DFT results

rock-salt ZrC (Fm-3m); SevenNet-l3i5 (machine-learned potential); unit cell volume: 105.4 Å³; number of atoms in the cell: 8
rhombohedral Bi2GeTe4 (R-3m); rev-vdW-DF2; unit-cell volume (hexagonal axes, Z = 3): 682.9 Å³